| Crystal | Symmetry | Method | Result |
|---|---|---|---|
| Y₆CoBi₂ | P6̄2m | r2SCAN+rVV10 | mean Bader atomic volume of yttrium 20.7 Å³; mean Bader atomic volume of cobalt 37.7 Å³; mean Bader atomic volume of bismuth 43.8 Å³ |
| AuAsAt | P-1 | r2SCAN+rVV10 | mean Bader atomic volume of gold 25.3 Å³; mean Bader atomic volume of arsenic 22.1 Å³; mean Bader atomic volume of astatine 46.3 Å³ |
| KFeNpN₃ | P1̄ | DFT (r2SCAN) | mean Bader atomic volume of potassium 21.1 Å³; mean Bader atomic volume of iron 10.3 Å³; mean Bader atomic volume of neptunium 17.7 Å³; mean Bader atomic volume of nitrogen 17.3 Å³ |
| YPdSn | P6̄2m | DFT (r2SCAN) | mean Bader atomic volume of yttrium 16.2 Å³; mean Bader atomic volume of palladium 23.2 Å³; mean Bader atomic volume of tin 26.6 Å³ |